Calculated properties

Q: What does PET-OMAD-S (machine-learned potential) give for CuPSe (Pnma, no. 62)?
A: The compression modulus is 79 GPa.

Task: estimate the r²SCAN result for Cu8Rb3S6 (C2/m, no. 12).
Answer: compression modulus 44 GPa

Q: What does GGA-PBEsol give for Rh6LuY2Ca3 (Cmmm, no. 65)?
A: The compression modulus is 94 GPa.

Task: estimate the r²SCAN result for Ni2LaSi (R-3m, no. 166).
Answer: compression modulus 109 GPa

Task: estimate the r²SCAN result for Al6Cd4O13 (R-3, no. 148).
Answer: compression modulus 125 GPa

Q: What does r²SCAN give for Ti2Ta3B6 (Cmmm)?
A: The compression modulus is 276 GPa.

Q: What does GGA-PBEsol give for Ag2Ba (P6/mmm, no. 191)?
A: The compression modulus is 39 GPa.

Task: estimate the r²SCAN result for In3Rh2La3 (C2/m, no. 12).
Answer: compression modulus 65 GPa